Simulation summary

r2SCAN meta-GGA run on Y₂ThNi₂ in Pnnm finished: net moment = 0.81 μB/formula unit
r2SCAN meta-GGA run on MnCoSi₂ in P2₁ finished: net moment = 2.05 μB/formula unit
HSE06 hybrid DFT run on CsCuF₄ in P6̄2m finished: net moment = 0.00 μB/formula unit
r2SCAN meta-GGA run on α-Ga2O3 in R-3c finished: net moment = 0.00 μB/formula unit